DFT results

compound, space group, functional, remark, result
Cr5Re2, I4/mmm, vdW-DF2, -, conventional cell volume (Z = 2) 185.3 Å³; volume per atom 13.24 Å³
Ti₄TaCo₃, "P4/mmm, #123", optB86b-vdW, -, volume of the unit cell 111.3 Å³; number of atoms in the cell 8
PdCu, "Pnma, #62", DFT (PBEsol), -, cell volume V 209.0 Å³; number of atoms in the cell 16
ZrCu₃Zn, "P2₁/m, #11", r2SCAN meta-GGA, -, unit cell volume 142.0 Å³; number of atoms in the cell 10; volume per atom 14.20 Å³
Sc₂ZrZn₃, "P4/mmm, #123", r2SCAN meta-GGA, -, unit cell volume 110.5 Å³; number of formula units Z 1
Mg4InGaP2N8, Pm, r2SCAN meta-GGA, -, unit cell volume (16 atoms) 183.2 Å³
KCaCO3F, P-6m2, MACE-MPA-0 (machine-learned potential), -, cell volume 104.6 Å³; number of atoms in the cell 7
CsCo₂P₂, "I4/mmm, #139", MACE-MPA-0 (machine-learned potential), -, cell volume (10 atoms) 200.8 Å³
Ti2GeO6, P321, r²SCAN+rVV10, -, cell volume (Z = 3) 267.0 Å³
HfPd, Pmma, OFR2, -, volume of the unit cell 70.55 Å³; number of formula units Z 2
MnGa2, P4/mmm, r2SCAN meta-GGA, -, unit cell volume 48.87 Å³; number of formula units Z 1
B₂O₃, "Cmc2₁, #36", r2SCAN meta-GGA, -, unit cell volume (40 atoms) 297.2 Å³
Fe₅NiGa₂, "I4/mmm, #139", HSEsol, doubtful: the cell isn't fully relaxed, unit cell volume (Z = 2) 194.5 Å³
NaPt2Al4, P-3m1, r2SCAN meta-GGA, -, conventional cell volume (14 atoms) 275.4 Å³
Rb₂SiS₃, "C2/m, #12", r²SCAN+rVV10, -, cell volume (Z = 4) 696.7 Å³
SrCdIn, Imm2, r²SCAN+SOC, -, cell volume (Z = 4) 349.9 Å³
SiSn, "Pmm2, #25", PET-MAD-S 1.6 (machine-learned potential), -, cell volume V 217.5 Å³; number of formula units Z 4
Ga₂S₂Te, "I4₁md, #109", MACE-MPA-0+D3(BJ) (machine-learned potential), -, cell volume 513.6 Å³; number of formula units Z 4
shandite-type Ni₃Sn₂S₂, -, PET-OMat-S (machine-learned potential), -, "cell volume V (hexagonal axes, 21 atoms) 349.5 Å³; volume per atom 16.64 Å³"
Ag₂CO₃, "P1̄, #2", PET-OMat-S (machine-learned potential), -, unit cell volume (Z = 2) 175.3 Å³
Al₆AsP₅, "R3, #146", WC, -, unit cell volume (hexagonal axes) 751.5 Å³; number of formula units Z 3
BaPbO2, P4/mmm, r²SCAN+rVV10, -, unit cell volume 76.71 Å³; number of atoms in the cell 4
Zr₂AgAl₂, "P4/mbm, #127", N12, -, cell volume (Z = 2) 190.1 Å³
RuCuAl, "P3̄m1, #164", HSE06 hybrid DFT, -, cell volume V (6 atoms) 77.20 Å³